Computed values

Task: estimate the HISS result for ZrTiSe4 (P-1).
Answer: cell volume 270.5 Å³, number of formula units Z 2 and volume per atom 22.54 Å³